DFT results

Crystal, Space group, System, Method, Remark, Result
Ni5V, Cmmm, "neutral vacant vanadium site (Va(V)), 36-atom cell, Ni-rich", DFT-HSE06, doubtful: it includes the strain energy of another functional's geometry, formation enthalpy 2.95 eV
film of Ni(111) on B-terminated W2B(001) (CuAl2 type), -, -, r2SCAN+rVV10, this method failed its lab check, separation work 4.59 J m-2; work of adhesion (capped at twice the metal surface energy) 4.59 J m-2; contact angle 31 °
tetragonal HfO2(001) (distorted by relaxation) on a cubic Mo(100) substrate, -, -, r2SCAN+rVV10, this method missed its lab check, clamped-ion relative permittivity of the film in the thickness direction 4.53
NpGa2F6, P-3m1, -, r2SCAN+rVV10 shifted to the HSE06 gap, -, "calculated excess of the optical onset over the energy gap 0.26 eV; direct-transition absorption onset at α = 10 × 10⁴ cm⁻¹ 2.90 eV; α_direct at λ = 589 nm 0.90 per μm; ideal solar cell efficiency η (thickness L = 0.5 μm, direct absorption) 17.8 %"